DFT results

| Formula | Symmetry | Functional | Mean imaginary part of the interband dielectric function from 800 to 2500 nm |
|---|---|---|---|
| hexagonal Nb$_{3}$Te$_{4}$ | #176 | r2SCAN+rVV10 | 8.5 |